Computed values

compound & space group & system & theory & remark & result \\
\hline
GdIrCu & Imma & - & DFT-r2SCAN & - & cell volume per atom 17.2 Å3/atom \\
cubic TiCu3 & #221 & - & optB88-vdW & - & lowest optical phonon frequency at Γ (imaginary shown as negative) 118.8 cm^-1 \\
MnGaAlSe4 & I-4 & at 600 K & r2SCAN+rVV10 & - & cutoff frequency for 50% of the phonon heat transport 38 cm^-1; cutoff frequency for 90% of the phonon heat transport 84 cm^-1 \\
GdSc3O6 & R-3m & - & DFT-r2SCAN & - & cell volume per atom 12.3 Å3/atom \\
cubic Au7Ga & #225 & - & DFT-r2SCAN & metallic, and in good metals electrons carry most of the heat & Pugh ratio (K/G) 10.9; vl 3.07 km/s; vt 0.88 km/s; mean acoustic wave velocity 1.00 km/s; Debye temperature θD 115 K; minimum phonon thermal conductivity 0.40 W/mK \\
rhombohedral indium monosulfide & #160 & - & rVV10 & - & lowest optical phonon frequency at Γ (imaginary shown as negative) 45.11 cm^-1; average lattice thermal conductivity at 300 K 9.349 W/mK; in-plane (⊥ c) lattice thermal conductivity at 300 K 12.95 W/mK; κph ∥ c at 300 K 2.152 W/mK; κl,avg (300 K, no isotope scattering) 9.417 W/mK \\
Ba5Ga4Te4S7 & Imm2 & - & r2SCAN+rVV10 & - & mean atoms-in-molecules (AIM) basin volume for Ba 27.0 Å3; mean atoms-in-molecules (AIM) basin volume for Ga 14.9 Å3; mean atoms-in-molecules (AIM) basin volume for Te 43.7 Å3; mean atoms-in-molecules (AIM) basin volume for S 31.3 Å3 \\
InBi contact on Si(110) & - & - & DFT-r2SCAN & - & specific interface energy γi 0.72 J/m² \\
monoclinic C14H10O6U & #12 & - & r2SCAN+rVV10 & - & EFG Vzz (U) 103 ×10²¹ V/m²; electric field gradient asymmetry η at the uranium nucleus 0.33 \\
MgZnTe2 & P-4m2 & - & strained cells' levels (r2SCAN, without spin-orbit coupling) & - & hole deformation potential 2.3 eV \\
AgAl & P4/nmm & - & DFT-HSE06 & - & average DOS within approximately ±0.2 eV of the Fermi level 0.257 states/eV per atom \\
cubic TiPtSi & #216 & positive charge carriers (holes) & r2SCAN + SOC & The undoped crystal's own electrons and holes change the coefficient by 10 μV/K or more up to 10¹⁹ per cm³ at 900 K, and the second set's often at heavier doping and lower temperature too. Those values hang on the gap, and on giving electrons and holes the same relaxation time. HSE06 gives these bands a gap of 1.55 eV & Seebeck coefficient at 300 K and a carrier concentration of 1e+18 cm⁻³ 610 uV/K; Seebeck coefficient at 300 K and a carrier concentration of 1e+19 cm⁻³ 412 uV/K; Seebeck coefficient at 300 K and a carrier concentration of 1e+20 cm⁻³ 222 uV/K; Seebeck coefficient at 300 K and a carrier concentration of 1e+21 cm⁻³ 78 uV/K \\